Computed values

* Mn2AlB2 MAB phase, Mg atom occupying an Al lattice site, 1 out of 5: r²SCAN+rVV10 (remark: doubtful: it includes the strain energy of another functional's geometry) ΔE_sub 1.01 eV
* C8H4K2O4 in P21/c, no. 14: r²SCAN+rVV10 ΔHf -0.75 eV/atom
* CdIn10SnTe12Se6 in P1, interstitial Ag: r²SCAN+rVV10 (remark: may include the filling of a band) interstitial silver binding energy 0.01 eV
* PdAl2 in Fm-3m, no. 225, +6.75% shear, axes [110] and [001]: HSE12 minimum optical phonon frequency ω_min at the Γ point (imaginary modes negative) 225.0 1/cm
* SmBiNi2O6 in R3, no. 146: r²SCAN+U electron occupation of the 3d subshell per nickel atom 8.2, DOS-weighted average of E − E_VBM over occupied Ni 3d states -2.53 eV, electron occupation of the 2p subshell per oxygen atom 5.0, DOS-weighted average of E − E_VBM over occupied O 2p states -2.63 eV
* Nb2TiTa2C5 in R3m, no. 160, under an applied pressure of 2 GPa: PET-MAD-S 1.6 (machine-learned potential) V/N 10.9 Å³ per atom
* ScCo3Si2 in P6/mmm, no. 191: r2SCAN incompressibility 195 GPa
* Cs3Rb2AuBi2 in R-3m: PBEsol incompressibility 14 GPa
* Zr4C3O in Cmmm, no. 65, (201) facet, Zr4C3O-terminated, with Zr4C3O beneath: r2SCAN specific surface energy 1.62 J/m2
* CsRbNa2S2 in P4mm, no. 99: r²SCAN+rVV10 me* 0.31 mₑ
* LiTa3Os4 in I4/mmm, no. 139, (102) facet: r2SCAN specific surface energy 3.35 J/m2
* Cu2FeInTe4 in I-4: r²SCAN+rVV10 maximum sphere-projected spin moment 3.48 μB
* La3Pt2Au3 in Cmcm, no. 63: r2SCAN La 5d contribution to N(EF) in states per eV per La atom 0.71, La 4f contribution to N(EF) in states per eV per La atom 0.074, Pt 5d contribution to N(EF) in states per eV per Pt atom 0.13, Au 5d contribution to N(EF) in states per eV per Au atom 0.050
* Ta7Mo in Pmmm, neutral Ta vacancy (site 4 of 5), 32-atom cell: r2SCAN average DOS within approximately ±0.4 eV of the Fermi level 1.115 states/eV per atom
* Mg4TeSe2S in P-4m2: r²SCAN+rVV10 root-mean-square displacement of Mg along one axis at 0 K 0.061 Å, root-mean-square displacement of Te along one axis at 0 K 0.044 Å, root-mean-square displacement of Se along one axis at 0 K 0.047 Å, root-mean-square displacement of S along one axis at 0 K 0.055 Å
* inverse spinel NiFe2O4 in Imma, no. 74, 600 K: r²SCAN+U phonon thermal conductivity along the a axis 13 W/(m·K), LTC along the b-axis 13 W/(m·K), LTC along the c-axis 12 W/(m·K)